Computed values

1. CrPd4 [I4/m]: DFT-r2SCAN formation energy -0.12 eV/atom
2. rhombohedral GaAl(BO3)2 [R-3]: DFT-r2SCAN formation energy -2.65 eV/atom
3. tetragonal ZnTa2N4 (zinc tantalum nitride) [P41212]: DFT-r2SCAN formation energy -0.99 eV/atom
4. cubic polonium dioxide [Fm-3m]: DFT-r2SCAN formation energy -1.01 eV/atom; vs expt.: formation enthalpy = -252 kJ/mol (cubic, 298.15 K)
5. monoclinic Cs2Rh3O6 (cesium rhodium oxide) [C2/m]: DFT-r2SCAN formation energy -1.12 eV/atom
6. orthorhombic Nb-Ag compound Nb3Ag [Cmmm]: DFT-r2SCAN formation energy 0.07 eV/atom
7. tetragonal Co-Cd-In compound Co4CdIn3 [P4/mmm]: DFT-HSE06 formation energy 0.45 eV/atom
8. cubic BaSnHf2O6 (barium tin hafnium oxide) [Fm-3m]: DFT-HSE06 formation energy -2.92 eV/atom
9. Ag4Si2TeSSe4 [Cm], 1 + 1 superlattice: DFT-HSE06 formation energy -0.34 eV/atom
10. trigonal Ni-Cu-Al compound Ni3CuAl2 [P3m1]: PET-OMat-S (machine-learned potential) formation energy -0.06 eV/atom
11. orthorhombic Ba-Ir-Pd compound Ba8IrPd3 [C222]: DFT-r2SCAN formation energy -0.39 eV/atom
12. LaLuSi2Se6 [R3]: DFT-r2SCAN formation energy -1.30 eV/atom